Simulation summary

formula & symmetry & method & result \\
\hline
ZrV3 & Fm-3m & OFR2 & unit cell volume (16 atoms) 243.2 Å³ \\
tetragonal osmium beryllium germanide OsBeGe & P4/nmm & DFT (r2SCAN) & cell volume (Z = 2) 76.08 Å³ \\
HfCo2B2 & I4/mmm & DFT (r2SCAN) & unit cell volume 100.0 Å³; number of formula units Z 2 \\
orthorhombic Na$_{2}$BrI & Imma & DFT (PBEsol) & unit cell volume 939.9 Å³; number of formula units Z 8; volume per atom 29.37 Å³ \\
monoclinic Zn$_{3}$TeSe$_{2}$ & Cc & r2SCAN+rVV10 & conventional cell volume 581.5 Å³; number of formula units Z 4 \\
MgNiCu & Imma & DFT (PBEsol) & cell volume 159.4 Å³; number of atoms in the cell 12; volume per atom 13.28 Å³ \\
trigonal scandium tungsten oxide Sc$_{2}$WO$_{6}$ & P$\bar{3}$1m & DFT (r2SCAN) & cell volume 101.5 Å³; number of formula units Z 1; volume per atom 11.28 Å³ \\
CaAl2O4 & P21/m & DFT (r2SCAN) & unit-cell volume 144.2 Å³; number of atoms in the cell 14 \\
paraelectric LiNbO$_{3}$ & R$\bar{3}$c & PET-MAD-S 1.6+D3(BJ) (machine-learned potential) & cell volume (hexagonal axes, 30 atoms) 314.7 Å³ \\
triclinic LiTiOF$_{3}$ & P1 & r2SCAN+D4 & unit cell volume 129.1 Å³; number of formula units Z 2 \\
BaCa2La & P4/mmm & DFT (r2SCAN) & conventional cell volume (4 atoms) 187.3 Å³ \\
Mg2VI6 & P-31m & HSE06+D3 & volume of the unit cell 311.1 Å³; number of formula units Z 1 \\
rhombohedral sodium thallium sulfide NaTlS & R$\bar{3}$m & DFT (r2SCAN) & volume of the conventional unit cell (hexagonal axes) 489.2 Å³; number of atoms in the cell 18; volume per atom 27.18 Å³ \\
BiZn8O5(BO3)2(OH)3 & C2 & r2SCANh & cell volume 702.8 Å³; number of atoms in the cell 56; volume per atom 12.55 Å³ \\
monoclinic C$_{22}$I$_{14}$ & C2/m & r2SCAN+rVV10 & unit cell volume (72 atoms) 1714 Å³; volume per atom 23.80 Å³ \\
rhombohedral Rh$_{2}$Cu$_{2}$Zn$_{3}$ intermetallic & R$\bar{3}$m & DFT (r2SCAN) & unit cell volume (hexagonal axes, Z = 3) 270.7 Å³ \\
B3N2P & I-4m2 & GFN1-xTB (tight binding) & cell volume 93.57 Å³; number of atoms in the cell 12; volume per atom 7.798 Å³ \\
orthorhombic Ag & Cmcm & DFT (PBE) & unit-cell volume (4 atoms) 71.48 Å³ \\
cubic gallium aluminum phosphide Ga$_{7}$AlP$_{8}$ & F$\bar{4}$3m & DFT (r2SCAN) & volume of the unit cell (64 atoms) 1299 Å³ \\
Li4Mn3Ga2Te9 & C2 & DFT (r2SCAN) & unit-cell volume 1093 Å³; number of atoms in the cell 36 \\
B2 CaCd & - & PET-OMAD-S (machine-learned potential) & unit cell volume (2 atoms) 53.44 Å³; volume per atom 26.72 Å³ \\
cubic tin tantalum oxide Sn$_{2}$Ta$_{2}$O$_{7}$ & Fd$\bar{3}$m & r2SCAN+rVV10 & cell volume V 1191 Å³; number of atoms in the cell 88 \\
cubic Ti$_{2}$O$_{3}$Cl$_{2}$ & I2$_{1}$3 & DFT (r2SCAN) & unit cell volume 855.7 Å³; number of atoms in the cell 28; volume per atom 30.56 Å³ \\
Bi2SnO5 & Cmc21 & DFT (r2SCAN) & volume of the conventional unit cell 508.1 Å³; number of formula units Z 4 \\